Calculated properties

We ran r2SCAN with spin–orbit coupling on negative charge carriers (e⁻) in SrSi₂B₂O₈ [Pnma] and found that its S (900 K, doping 1e+18 cm⁻³) is -554 μV K⁻¹, its S (900 K, doping 1e+19 cm⁻³) is -357 μV K⁻¹ and its S (900 K, doping 1e+20 cm⁻³) is -172 μV K⁻¹.